First-principles data

According to PET-MAD-S 1.6 (machine-learned potential), AgYPo2 in Imma has an average volume per atom of 31.4 Å³/atom.

According to r2SCAN with HSE06 band edges, Cl on O's site in Ge3O4 in P42/mbc (site 8g at 0.33 0.83 0.25) has a ZPL position for hole capture by a center of charge 0 of 2.23 eV, a Franck–Condon relaxation energy on hole trapping by the 0 charge state of 0.70 eV, a mean phonon energy E_ph for capture of a hole by the 0 charge state of 40 meV, a HR factor S, lower limit (h⁺ capture, charge state 0) of 17.3, a classical energy barrier for hole capture by multiphonon emission at charge 0 of 0.85 eV and a luminescence peak if a centre of charge 0 captures a hole radiatively of 1.53 eV.

According to r2SCAN+rVV10, Y₃SbSe₂ in #71 has a R at λ = 450 nm of 24 %, a R at λ = 550 nm of 19 %, a R at λ = 633 nm of 13 % and a R at λ = 650 nm of 13 %.

According to DFT (r2SCAN), KRaY(BO3)2 in R3m has a calculated direct gap E_g,dir with spin-orbit coupling included of 4.56 eV.

According to hybrid DFT (HSE06), the point defect In(La) in melt-quenched amorphous La₂O₃ (site average) (remark: this method missed its lab check; a learned potential made the glass; only 1 of 5 sites gave a value) has a vertical defect level above E_v, charge state 0 to +1 of -0.28 eV, a vertical defect level below E_c, charge state 0 to +1 of 4.91 eV, a vertical defect level above E_v, charge state 0 to -1 of 4.69 eV and a vertical defect level below E_c, charge state 0 to -1 of 0.12 eV.

At the DFT (r2SCAN) level, V₂Sn in #139 shows a shortest V–V distance of 2.67 angstrom and a nearest-neighbour bond length d(V–Sn) of 2.83 angstrom.

According to DFT (r2SCAN), a (010)-oriented β-Gd₂B₄O₉ surface (O-terminated, with Gd beneath, from the bulk band edges) has a surface electron affinity (EA) of 1.61 eV.

At the r2SCAN+rVV10 level, melt-quenched amorphous In₂₅.₉Si₅.₈Sn₃.₉Zn₃.₁O₆₁.₃ (remark: a learned potential made the glass) shows a k_min(300 K) in the Cahill-Pohl model of 0.93 W/(m K), a high-temperature minimum thermal conductivity (Cahill model) of 1.0 W/(m K), a longitudinal sound velocity v_l of 5.14 km/s and a transverse sound speed c_T of 2.58 km/s.

According to DFT (r2SCAN), MoTeO₆ in #148 (at 600 kelvin) has a third-order force as a percentage of the second-order force for classical thermal displacements of 19, a percentage share of four-phonon interactions in the scattering of heat-conducting phonons of 9 and a coherences' conductivity κ_C as a percentage of total lattice thermal conductivity of 7.

According to DFT (r2SCAN), Sc₃O₂F₅ in #62 has an rms displacement u_rms of F along [100] at T = 298 K of 0.089 angstrom, an rms displacement u_rms of F along [010] at T = 298 K of 0.094 angstrom and a √⟨u_c²⟩ of F at 298 K of 0.089 angstrom.

At the HSE06 + spin-orbit coupling level, electrons in parakeldyshite (Na2ZrSi2O7) in P-1 shows a thermoelectric power at 900 K and a carrier density of 1e+18 cm⁻³ of -626 uV/K, a thermoelectric power at 900 K and a carrier density of 1e+19 cm⁻³ of -429 uV/K, a thermoelectric power at 900 K and a carrier density of 1e+20 cm⁻³ of -239 uV/K and a thermoelectric power at 900 K and a carrier density of 1e+21 cm⁻³ of -88 uV/K.

According to r2SCAN+rVV10, CaBi₂Se₄ in #63 has a ΔE_f of -0.92 eV/atom.